Within r2SCAN with HSE06 band edges, Si on P's site in marcasite-type RuP2 (Pnnm) (in the growth that favours it most) (remark: further charges may be stable) is found to have a formation energy for E_F in the middle of the band gap of 0.99 eV.